Simulation summary

compound, space group, method, result
molybdenum(IV) telluride (MoTe2), "P-62c, No. 190", DFT-r2SCAN, cell volume V (Z = 14) 1200 Å³
Pt-In-Sn compound Pt4InSn, "Cm, No. 8", DFT-r2SCAN, cell volume V (Z = 2) 205.4 Å³
η2-CuAl, -, DFT-r2SCAN, cell volume V (Z = 10) 273.8 Å³
potassium palladium arsenide K2PdAs2, "Cmcm, No. 63", DFT-PBE, cell volume V (Z = 4) 583.8 Å³